Calculated properties

Rb2MnZrSe4 [Fddd] by r2SCAN+rVV10 => field gradient Vzz (Se) 7.83 ×10²¹ V/m², field gradient's asymmetry (Se) 0.63
monoclinic CsSnH [P21/m, No. 11] by r2SCAN+rVV10 => field gradient Vzz (H) 0.76 ×10²¹ V/m², field gradient's asymmetry (H) 0.04, quadrupole coupling size (H) 0.052 MHz, highest NQR line (H) 0.040 MHz
SrCo2In5 [Immm] by DFT (r2SCAN) => field gradient Vzz (Sr) 4.06 ×10²¹ V/m², field gradient's asymmetry (Sr) 0.11, quadrupole coupling size (Sr) 29.9 MHz, highest NQR line (Sr) 4.99 MHz, field gradient Vzz (Co) -3.00 ×10²¹ V/m², field gradient's asymmetry (Co) 0.74
orthorhombic MgCo6Zn6 [Immm, No. 71] by DFT (r2SCAN) => field gradient Vzz (Mg) -0.29 ×10²¹ V/m², field gradient's asymmetry (Mg) 0.28, quadrupole coupling size (Mg) 1.38 MHz, highest NQR line (Mg) 0.409 MHz
trigonal ZnB2C8N8 [P-3m1, No. 164] by r2SCAN+rVV10 => field gradient Vzz (Zn) -0.48 ×10²¹ V/m², field gradient's asymmetry (Zn) 0.00, quadrupole coupling size (Zn) 1.42 MHz, highest NQR line (Zn) 0.427 MHz, field gradient Vzz (B) -0.175 ×10²¹ V/m², field gradient's asymmetry (B) 0.00
Sc2MgGeC [P4/mmm] by DFT (r2SCAN) => field gradient Vzz (C) 1.31 ×10²¹ V/m², field gradient's asymmetry (C) 0.00
triclinic CsKSiTeSe2 [P-1, No. 2] by r2SCAN+rVV10 => field gradient Vzz (Cs) 3.52 ×10²¹ V/m², field gradient's asymmetry (Cs) 0.91, quadrupole coupling size (Cs) 0.292 MHz, highest NQR line (Cs) 0.057 MHz, field gradient Vzz (K) -1.11 ×10²¹ V/m², field gradient's asymmetry (K) 0.13
triclinic C5H8NO8PSr2 [P-1, No. 2] by r2SCAN+rVV10 => field gradient Vzz (P) 1.47 ×10²¹ V/m², field gradient's asymmetry (P) 0.81, field gradient Vzz (N) -11.5 ×10²¹ V/m², field gradient's asymmetry (N) 0.03, quadrupole coupling size (N) 5.68 MHz, highest NQR line (N) 4.31 MHz
monoclinic Ba2(CN2)ICl [Cm, No. 8] by r2SCAN+rVV10 => field gradient Vzz (Cl) -1.32 ×10²¹ V/m², field gradient's asymmetry (Cl) 0.90, quadrupole coupling size (Cl) 2.61 MHz, highest NQR line (Cl) 1.47 MHz
rhombohedral GeSb2Te4 [R3m, No. 160] by r2SCAN+rVV10 => field gradient Vzz (Ge) -1.63 ×10²¹ V/m², field gradient's asymmetry (Ge) 0.00, quadrupole coupling size (Ge) 7.73 MHz, highest NQR line (Ge) 1.29 MHz
rhombohedral GeNb2O6 [R3m, No. 160] by DFT (r2SCAN) => field gradient Vzz (Nb) 10.5 ×10²¹ V/m², field gradient's asymmetry (Nb) 0.51, quadrupole coupling size (Nb) 80.9 MHz, highest NQR line (Nb) 13.2 MHz
hexagonal KEuP3O9 [P-6c2, No. 188] by DFT (r2SCAN) => field gradient Vzz (K) 0.99 ×10²¹ V/m², field gradient's asymmetry (K) 0.00, quadrupole coupling size (K) 1.45 MHz, highest NQR line (K) 0.724 MHz, field gradient Vzz (Eu) 0.44 ×10²¹ V/m², field gradient's asymmetry (Eu) 0.00
monoclinic LaSBr [P21/c, No. 14] by r2SCAN+rVV10 => field gradient Vzz (La) -5.76 ×10²¹ V/m², field gradient's asymmetry (La) 0.88, quadrupole coupling size (La) 28.7 MHz, highest NQR line (La) 5.64 MHz, field gradient Vzz (S) -0.99 ×10²¹ V/m², field gradient's asymmetry (S) 0.66
cubic ZnMo2O4 [Fd-3m, No. 227] by r2SCAN+U => field gradient Vzz (Zn) 1.12 ×10²¹ V/m², field gradient's asymmetry (Zn) 0.51, quadrupole coupling size (Zn) 3.31 MHz, highest NQR line (Zn) 0.950 MHz, field gradient Vzz (Mo) 0.85 ×10²¹ V/m², field gradient's asymmetry (Mo) 0.36
orthorhombic FrNiTiOF5 [Imma, No. 74] by r2SCAN+U => field gradient Vzz (Ti) -11.4 ×10²¹ V/m², field gradient's asymmetry (Ti) 0.00, quadrupole coupling size (Ti) 68.2 MHz, highest NQR line (Ti) 14.6 MHz, field gradient Vzz (O) 0.171 ×10²¹ V/m², field gradient's asymmetry (O) 0.12
triclinic NbV3(PO4)6 [P1, No. 1] by r2SCAN+U => field gradient Vzz (Nb) 2.93 ×10²¹ V/m², field gradient's asymmetry (Nb) 0.24, quadrupole coupling size (Nb) 22.7 MHz, highest NQR line (Nb) 3.76 MHz